DFT results

1. monoclinic CsAgS3 (space group C2/c): DFT (LDA) unit cell volume 499.9 Å³, number of atoms in the cell 20, volume per atom 24.99 Å³
2. rhombohedral BaSrPdAl (space group R3m): r²SCAN+D3(BJ) unit cell volume (hexagonal axes, Z = 3) 431.4 Å³
3. tetragonal B2AsN (space group P-4m2): DFT (LDA) unit cell volume (Z = 1) 37.09 Å³
4. tetragonal MgRh2Ni (space group I-4m2): DFT-r2SCAN unit cell volume 107.1 Å³, number of atoms in the cell 8
5. triclinic S2O3F4 (space group P1): r²SCAN+D4 unit cell volume (Z = 1) 123.2 Å³, volume per atom 13.69 Å³
6. rhombohedral InF3 (indium(III) fluoride) (space group R-3c): PET-MAD (a learned potential that was trained on r²SCAN), at its own relaxed structure and not DFT's unit cell volume (hexagonal axes) 347.3 Å³, number of formula units Z 6, volume per atom 14.47 Å³
7. triclinic SrCo2(PO4)2 (space group P-1): r²SCAN+U unit cell volume (Z = 2) 354.4 Å³, volume per atom 13.63 Å³
8. hexagonal ScZrIn (space group P6_3/mmc): DFT-r2SCAN unit cell volume 135.3 Å³, number of atoms in the cell 6
9. trigonal NaCaLaBr6 (space group P3): MACE-MPA-0 (machine-learned potential) unit cell volume (Z = 1) 259.1 Å³
10. ScZrBi (space group I4/mmm): DFT-r2SCAN unit cell volume 291.2 Å³, number of atoms in the cell 12
11. orthorhombic MgZr2O5 (space group Cmcm): MACE-MPA-0 (machine-learned potential) unit cell volume (Z = 4) 449.6 Å³, volume per atom 14.05 Å³
12. cubic NaCdSb (space group P-43m): DFT-r2SCAN unit cell volume 329.0 Å³, number of formula units Z 4
13. orthorhombic LaMnB4 (space group Pbam): DFT-r2SCAN unit cell volume (Z = 4) 264.2 Å³, volume per atom 11.01 Å³
14. orthorhombic YbAg2Si2 (space group Fmmm): r²SCAN-L unit cell volume (Z = 4) 378.5 Å³
15. beta-indium monoselenide: PBE+D3(BJ) unit cell volume (8 atoms) 235.1 Å³
16. PdSbSe (space group P213): DFT-r2SCAN unit cell volume 260.8 Å³, number of atoms in the cell 12
17. tetragonal RbK2WS4 (space group I-42m): DFT-PBEsol unit cell volume 459.1 Å³, number of formula units Z 2
18. Sr4UN4 (space group C2/m): r²SCAN+rVV10 unit cell volume 1451 Å³, number of atoms in the cell 72, volume per atom 20.15 Å³
19. tetragonal YMnSi (space group P4/nmm): DFT-PBE unit cell volume (6 atoms) 110.2 Å³
20. cubic PtAgCuAl (space group F-43m): DFT-PBEsol unit cell volume (Z = 4) 231.4 Å³
21. cubic CaNiCl3 (space group Pm-3m): MACE-MPA-0 (machine-learned potential) unit cell volume 105.1 Å³, number of formula units Z 1, volume per atom 21.02 Å³
22. PtRu3 (space group Pm-3m): DFT (LDA) unit cell volume 54.02 Å³, number of formula units Z 1
23. In3AlAs2SbP (space group Cm): mBEEF unit cell volume 444.5 Å³, number of formula units Z 2
24. tetragonal CaIr2Ge2 (space group I4/mmm): r²SCAN+rVV10 unit cell volume (Z = 2) 177.2 Å³, volume per atom 17.72 Å³
25. rhombohedral K3RbBeP2 (space group R3m): DFT (LDA) unit cell volume (hexagonal axes, 21 atoms) 637.8 Å³
26. Sn2GeSeTe2 (space group P21/m): PET-OMat-S (machine-learned potential) unit cell volume (Z = 2) 358.2 Å³, volume per atom 29.85 Å³
27. CdHg3Se4 (space group P-43m): Stillinger-Weber (force field) unit cell volume (8 atoms) 224.3 Å³, volume per atom 28.03 Å³
28. tetragonal Pb2HfRuO6 (space group I4/m): CHGNet 0.3.0 (machine-learned potential) unit cell volume 268.0 Å³, number of formula units Z 2
29. monoclinic Ni3PdSi4 (space group P2_1/m): DFT-r2SCAN unit cell volume 202.4 Å³, number of atoms in the cell 16
30. cubic MgScIrCu (space group F-43m): DFT (LDA) unit cell volume (Z = 4) 241.0 Å³
31. rhombohedral Zn3In2O4 (space group R3m): DFT-r2SCAN unit cell volume (hexagonal axes, 54 atoms) 772.2 Å³
32. rhombohedral MgRu4Ga3 (space group R-3m): PET-OMat-S (machine-learned potential) unit cell volume (hexagonal axes) 341.5 Å³, number of atoms in the cell 24